Computed values

| compound | space group | case | functional | remark | result |
|---|---|---|---|---|---|
| Ba2GeBr6 | P21/c, #14 | - | r2SCAN+rVV10 | - | E_hull 12 meV atom⁻¹; crystal binding energy relative to isolated atoms 3.81 eV per atom; calculated density 4.65 g/cc |
| monoclinic praseodymium scandium borate(11-1) surface | - | 3 O termination above ScO | DFT (r2SCAN) | 4f levels left out | ESS − EV (filled surface states) 0.57 eV; unoccupied surface-state position below the conduction band edge 0.10 eV; direction-averaged surface stress (tensile positive) 1.4 N/m |